Calculated properties

Within r2SCAN+rVV10, Y3Te4 in #139 is found to have a states at the Fermi level per eV per atom of its element (Y 4d) of 0.56, a states at the Fermi level per eV per atom of its element (Te 5s) of 0.002 and a states at the Fermi level per eV per atom of its element (Te 5p) of 0.056.
Within r2SCAN meta-GGA, TiMn2Al5 in #139 is found to have a states at the Fermi level per eV per atom of its element (Ti 3d) of 0.48, a states at the Fermi level per eV per atom of its element (Mn 3d) of 0.54 and a states at the Fermi level per eV per atom of its element (Al 3p) of 0.088.
BaPa2F11 in Ibam was studied in r2SCAN meta-GGA, where its states at the Fermi level per eV per atom of its element (Ba 5d) equals 0.002, its states at the Fermi level per eV per atom of its element (Pa 6d) equals 0.016, its states at the Fermi level per eV per atom of its element (Pa 5f) equals 3.78 and its states at the Fermi level per eV per atom of its element (F 2p) equals 0.013.
Ag5In2O6 in #162 was studied in r2SCAN meta-GGA, where its states at the Fermi level per eV per atom of its element (Ag 4d) equals 0.50, its states at the Fermi level per eV per atom of its element (In 5s) equals 0.001, its states at the Fermi level per eV per atom of its element (In 5p) equals 0.015 and its states at the Fermi level per eV per atom of its element (O 2p) equals 0.46.